Simulation summary

[DFT-PBEsol] BaSnWO6 in P312, on the lattice of BaPtWO6: lowest Γ-point phonon frequency excluding acoustic modes (imaginary reported as negative) = 76.03 1/cm, average high-frequency dielectric constant = 4.143, mean long-wavelength refractive index = 2.035, refractive index difference n_e − n_o = -0.252
[DFT-r2SCAN] FeTi₄ in I4/m, tetragonal, (001) plane strained biaxially by +1.6%: lowest Γ-point phonon frequency excluding acoustic modes (imaginary reported as negative) = 82.41 1/cm
[PET-OMat-S (machine-learned potential)] Al₅N₂P₃ in R3m, rhombohedral, with the lattice vectors of Al₅N₂As₃: lowest Γ-point phonon frequency excluding acoustic modes (imaginary reported as negative) = 80.80 1/cm
[DFT-HSE06] Ru₃W in Pm3̄m, cubic: lowest Γ-point phonon frequency excluding acoustic modes (imaginary reported as negative) = 98.13 1/cm
[DFT-r2SCAN] B₂S₆SiSr in P1, triclinic, with the lattice vectors of BaB₂SiS₆: lowest Γ-point phonon frequency excluding acoustic modes (imaginary reported as negative) = 66.57 1/cm, average high-frequency dielectric constant = 5.303, mean long-wavelength refractive index = 2.303
[DFT-PBEsol] AlGaPd₂Zn₄ in P6̄m2, hexagonal: lowest Γ-point phonon frequency excluding acoustic modes (imaginary reported as negative) = 53.24 1/cm
[PET-OMAD-S (machine-learned potential)] Ga2PN in P4/mmm, +2.4% biaxial strain in the (001) plane: lowest Γ-point phonon frequency excluding acoustic modes (imaginary reported as negative) = -264.0 1/cm
[DFT-PBEsol] Mg3Zn2S5 in R-3m: lowest Γ-point phonon frequency excluding acoustic modes (imaginary reported as negative) = 67.74 1/cm
[PET-OMAD-S (machine-learned potential)] Sn5Si2C in P3m1: lowest Γ-point phonon frequency excluding acoustic modes (imaginary reported as negative) = 25.93 1/cm
[SevenNet-0+D3(BJ) (machine-learned potential)] Hf₂S₄Se₂Ti in Cm, monoclinic: lowest Γ-point phonon frequency excluding acoustic modes (imaginary reported as negative) = 55.93 1/cm
[r2SCAN+rVV10] GeSbScSe₄ in R3m, rhombohedral: lowest Γ-point phonon frequency excluding acoustic modes (imaginary reported as negative) = 35.70 1/cm
[MACE-MPA-0 (machine-learned potential)] As₂LuO₈Sc in I4̄m2, tetragonal: lowest Γ-point phonon frequency excluding acoustic modes (imaginary reported as negative) = 110.9 1/cm
[DFT-r2SCAN] Ca8Zn3Ag in P422: lowest Γ-point phonon frequency excluding acoustic modes (imaginary reported as negative) = -37.65 1/cm
[r2SCAN+D3(BJ)] SnCl3Br in Pmn21, at 4.5 GPa: lowest Γ-point phonon frequency excluding acoustic modes (imaginary reported as negative) = 44.94 1/cm
[PET-OMAD-S (machine-learned potential)] HgTe₂Zr in R3̄m, rhombohedral: lowest Γ-point phonon frequency excluding acoustic modes (imaginary reported as negative) = 34.55 1/cm
[DFT-r2SCAN] Ba₄CuPt₂Sb₄Zn in Imm2, orthorhombic, uniaxial [001] strain of -3%, laterally clamped: lowest Γ-point phonon frequency excluding acoustic modes (imaginary reported as negative) = 46.55 1/cm
[Stillinger-Weber (force field)] S₄TeZn₅ in P3m1, trigonal: lowest Γ-point phonon frequency excluding acoustic modes (imaginary reported as negative) = 24.39 1/cm
[DFT-r2SCAN] Al₅As₃N₂ in R3m, rhombohedral: lowest Γ-point phonon frequency excluding acoustic modes (imaginary reported as negative) = 58.15 1/cm
[DFT-HSE06] AuBr₂Cl₂K₂ in Cmmm, orthorhombic, (001) biaxial strain, ε_∥ = -1.5%, ε_⊥ = 0: lowest Γ-point phonon frequency excluding acoustic modes (imaginary reported as negative) = 45.52 1/cm
[DFT-PBEsol] CaIrCoSi2 in I-4m2: lowest Γ-point phonon frequency excluding acoustic modes (imaginary reported as negative) = 176.9 1/cm, phonon-limited in-plane resistivity ρ_ab at 300 K = 15.11 uOhm cm, phonon-limited resistivity along the c axis at 300 K = 9.035 uOhm cm, e-ph coupling constant = 0.197, mean free path of electrons at 300 K = 13.39 nm
[DFT-r2SCAN] scheelite calcium tungstate, uniaxial [001] strain of +3%, laterally clamped: lowest Γ-point phonon frequency excluding acoustic modes (imaginary reported as negative) = 80.19 1/cm
[DFT-HSE06] MgZnSeS in P1: lowest Γ-point phonon frequency excluding acoustic modes (imaginary reported as negative) = 61.45 1/cm
[DFT-PBEsol] GaB3As4 in R3m, at 10 GPa: lowest Γ-point phonon frequency excluding acoustic modes (imaginary reported as negative) = 55.72 1/cm
[HISS] Ba4GeP in P4/mmm, +3.6% shear strain between [110] and [001]: lowest Γ-point phonon frequency excluding acoustic modes (imaginary reported as negative) = 33.98 1/cm